First-principles data

r2SCAN run on orthorhombic argentic fluoride (I2_12_12_1, orthorhombic) finished: volume of the unit cell = 193.1 Å³, number of formula units Z = 4